First-principles data

chiolite Na$_{5}$Al$_{3}$F$_{14}$ / r2SCAN+rVV10 / calculated density 3.12 g/cm³ / energy above the convex hull of competing phases -4 meV/atom / cohesive energy (E$_{coh}$) 4.89 eV atom⁻¹; vs observed: density = 2.998 g/cm³ (chiolite, X-ray density)
rhombohedral B2 C1 Nb2 [R$\bar{3}$m, No. 166] / r2SCAN+rVV10 / calculated density 7.29 g/cm³ / cohesive energy (E$_{coh}$) 7.49 eV atom⁻¹ / electronic DOS g(E$_{F}$) 0.34 per eV per atom
monoclinic Ac2 Ni1 O6 Tc1 [P2/c, No. 13] / r2SCAN+U / calculated density 8.95 g/cm³ / energy above the convex hull of competing phases 44 meV/atom
tetragonal Cs$_{2}$MoCl$_{6}$ (cesium hexachloromolybdate(IV)) [I4/mmm, No. 139] / r2SCAN+rVV10 / calculated density 3.61 g/cm³ / energy above the convex hull of competing phases -69 meV/atom / cohesive energy (E$_{coh}$) 3.55 eV atom⁻¹
NiRuP [Pnma] / r²SCAN / calculated density 9.05 g/cm³ / cohesive energy (E$_{coh}$) 5.30 eV atom⁻¹ / electronic DOS g(E$_{F}$) 0.82 per eV per atom
Gd2Cl3 [C2/m] / r2SCAN+rVV10 / calculated density 5.26 g/cm³ / energy above the convex hull of competing phases -4 meV/atom / cohesive energy (E$_{coh}$) 4.70 eV atom⁻¹; vs observed: Gd2Cl3 (Cm): density = 5.21 g/cm³ (single crystal, X-ray density, X-ray diffraction)
tetragonal Ag1 Sc1 Sn2 [P4/mmm, No. 123] / r²SCAN / calculated density 7.50 g/cm³ / energy above the convex hull of competing phases 55 meV/atom / cohesive energy (E$_{coh}$) 3.67 eV atom⁻¹ / electronic DOS g(E$_{F}$) 0.44 per eV per atom
AgInP2Se6 [R3] / vdW-DF-cx / calculated density 5.28 g/cm³
Li4Ni3GaGe2 [R3m] / r²SCAN / calculated density 5.80 g/cm³ / energy above the convex hull of competing phases 44 meV/atom / cohesive energy (E$_{coh}$) 3.43 eV atom⁻¹ / electronic DOS g(E$_{F}$) 0.41 per eV per atom
trigonal Pd2 Sr3 [P$\bar{3}$m1, No. 164] / r²SCAN / calculated density 5.11 g/cm³ / energy above the convex hull of competing phases 68 meV/atom / cohesive energy (E$_{coh}$) 3.19 eV atom⁻¹ / electronic DOS g(E$_{F}$) 0.40 per eV per atom
orthorhombic Ni2 Sc1 Zr3 [Cmmm, No. 65] / r²SCAN / calculated density 6.55 g/cm³ / energy above the convex hull of competing phases 43 meV/atom / cohesive energy (E$_{coh}$) 5.36 eV atom⁻¹ / electronic DOS g(E$_{F}$) 0.81 per eV per atom
tetragonal Ba1 Cu6 P2 [P4/mmm, No. 123] / r2SCAN+rVV10 / calculated density 6.80 g/cm³ / energy above the convex hull of competing phases 3 meV/atom / cohesive energy (E$_{coh}$) 4.17 eV atom⁻¹ / electronic DOS g(E$_{F}$) 0.30 per eV per atom
1T-titanium(IV) sulfide / r2SCAN+D4 / calculated density 3.18 g/cm³ / energy above the convex hull of competing phases -28 meV/atom; vs observed: density = 3.22 g/cm³ (hexagonal)
rhombohedral ZrBr (zirconium monobromide) [R$\bar{3}$m, No. 166] / r2SCAN+rVV10 / calculated density 5.66 g/cm³ / energy above the convex hull of competing phases -55 meV/atom / cohesive energy (E$_{coh}$) 4.91 eV atom⁻¹ / electronic DOS g(E$_{F}$) 0.16 per eV per atom
monoclinic ordered Na$_{2}$W$_{0.5}$Mo$_{1.5}$O$_{7}$ [P2$_{1}$, No. 4] / r2SCAN+rVV10 / calculated density 4.93 g/cm³ / energy above the convex hull of competing phases 20 meV/atom / cohesive energy (E$_{coh}$) 5.45 eV atom⁻¹
rhombohedral Ba3 Dy4 O9 [R32, No. 155] / HSE06 / calculated density 7.37 g/cm³
orthorhombic Ac1 Cd1 Cs1 Te3 [Cmcm, No. 63] / PBE / calculated density 5.39 g/cm³ / energy above the convex hull of competing phases -13 meV/atom / cohesive energy (E$_{coh}$) 3.24 eV atom⁻¹
orthorhombic F8 Pb1 Sn1 [Cmmm, No. 65] / r²SCAN / calculated density 5.72 g/cm³ / energy above the convex hull of competing phases 8 meV/atom / cohesive energy (E$_{coh}$) 3.64 eV atom⁻¹
monoclinic Li2 Mn3 O5 [C2/m, No. 12] / r²SCAN / calculated density 4.63 g/cm³ / cohesive energy (E$_{coh}$) 4.82 eV atom⁻¹ / electronic DOS g(E$_{F}$) 0.13 per eV per atom
monoclinic In5 K1 S8 [C2/m, No. 12] / r²SCAN / calculated density 4.30 g/cm³ / energy above the convex hull of competing phases -2 meV/atom / cohesive energy (E$_{coh}$) 3.49 eV atom⁻¹
CsAuF4 [Pm-3m] / r²SCAN / calculated density 3.58 g/cm³ / cohesive energy (E$_{coh}$) 3.19 eV atom⁻¹
InSn3Ge4 [P-43m] / r²SCAN / calculated density 5.49 g/cm³ / energy above the convex hull of competing phases 72 meV/atom / cohesive energy (E$_{coh}$) 3.39 eV atom⁻¹ / electronic DOS g(E$_{F}$) 0.30 per eV per atom
Cs2Mg3Sn3O10 [C2/m] / r²SCAN / calculated density 5.17 g/cm³ / cohesive energy (E$_{coh}$) 4.61 eV atom⁻¹
orthorhombic Be1 Mo1 N2 [Pnnm, No. 58] / r²SCAN / calculated density 6.25 g/cm³ / energy above the convex hull of competing phases 11 meV/atom / cohesive energy (E$_{coh}$) 5.65 eV atom⁻¹
orthorhombic Ni4 Si7 Th4 [Cmcm, No. 63] / r²SCAN / calculated density 8.47 g/cm³ / energy above the convex hull of competing phases 7 meV/atom / cohesive energy (E$_{coh}$) 5.87 eV atom⁻¹ / electronic DOS g(E$_{F}$) 0.41 per eV per atom
tetragonal Cd1 In2 Lu1 [P4/mmm, No. 123] / r²SCAN / calculated density 9.33 g/cm³ / energy above the convex hull of competing phases -12 meV/atom / cohesive energy (E$_{coh}$) 2.95 eV atom⁻¹ / electronic DOS g(E$_{F}$) 0.29 per eV per atom
trigonal Co6 Ga2 S2 Se7 [P31m, No. 157] / r²SCAN / calculated density 5.08 g/cm³ / energy above the convex hull of competing phases 22 meV/atom / cohesive energy (E$_{coh}$) 3.85 eV atom⁻¹
tetragonal O6 Sr2 Ti1 V1 [I4/mmm, No. 139] / r2SCAN+U / calculated density 5.24 g/cm³ / energy above the convex hull of competing phases 7 meV/atom
Ba2La2Cu4O9 [P4mm] / r²SCAN / calculated density 6.59 g/cm³ / energy above the convex hull of competing phases 41 meV/atom / cohesive energy (E$_{coh}$) 5.24 eV atom⁻¹ / electronic DOS g(E$_{F}$) 0.12 per eV per atom
chromium germanium carbide MAX phase [P6$_{3}$/mmc, No. 194] / PBE / calculated density 6.94 g/cm³ / energy above the convex hull of competing phases 0 meV/atom / cohesive energy (E$_{coh}$) 5.05 eV atom⁻¹ / electronic DOS g(E$_{F}$) 0.58 per eV per atom; vs observed: density = 6.88 g/cm³
orthorhombic Ca1 Nb2 O4 [Pbcm, No. 57] / r²SCAN / calculated density 5.48 g/cm³ / energy above the convex hull of competing phases -81 meV/atom / cohesive energy (E$_{coh}$) 6.69 eV atom⁻¹
La2Cu [C2/m] / r²SCAN / calculated density 6.32 g/cm³ / cohesive energy (E$_{coh}$) 4.00 eV atom⁻¹